Lu2CdSe4 in Fd-3m | r2SCAN+rVV10 | cell volume (Z = 8) 1521 Å³ | volume per atom 27.16 Å³
BaC$_{8}$ in Fddd | PET-OMAD-S (machine-learned potential) | volume of the conventional unit cell 894.7 Å³ | number of formula units Z 8
BaCa$_{7}$Ti$_{16}$O$_{40}$ in Fmm2 | r2SCANh | conventional cell volume (256 atoms) 3315 Å³
wurtzite CdTe in P63mc | r²SCAN | volume of the conventional unit cell 141.2 Å³ | number of atoms in the cell 4
SbAlPAs in R3m | PET-OMAD-S (machine-learned potential) | unit cell volume (hexagonal axes) 319.0 Å³ | number of formula units Z 3
InGaS$_{2}$Te in Cc | PBEsol | unit cell volume 554.1 Å³ | number of atoms in the cell 20
BaCdO$_{2}$ in P3$_{1}$21 | HSE06 | cell volume (Z = 3) 236.5 Å³
Ca$_{2}$Mg$_{2}$AsTe$_{2}$Cl in Imm2 | PBEsol | unit cell volume 423.8 Å³ | number of atoms in the cell 16 | volume per atom 26.49 Å³
Ba$_{3}$CaHf$_{2}$Se$_{8}$ in P-3m1 | SevenNet-l3i5 (machine-learned potential) | unit cell volume 474.4 Å³ | number of formula units Z 1
Ga$_{2}$NP in P3m1 | r²SCAN | volume of the unit cell (Z = 1) 62.40 Å³ | volume per atom 15.60 Å³
β-SrBr$_{2}$ in Fm-3m | optB88-vdW | conventional cell volume (Z = 4) 407.1 Å³
TaWAl in Fmm2 | SOGGA | unit cell volume (Z = 12) 581.3 Å³
rock-salt NbC in Fm-3m | PBEsol | unit cell volume 87.77 Å³ | number of atoms in the cell 8
K6Ba2Pt15 in R-3m | r²SCAN | unit-cell volume (hexagonal axes, Z = 3) 1446 Å³ | volume per atom 20.95 Å³
HgCdS$_{2}$ in P3m1 | PBEsol | volume of the conventional unit cell 100.6 Å³ | number of formula units Z 1
Al$_{3}$InP$_{4}$ in P-43m | SCAN | unit cell volume 172.6 Å³ | number of atoms in the cell 8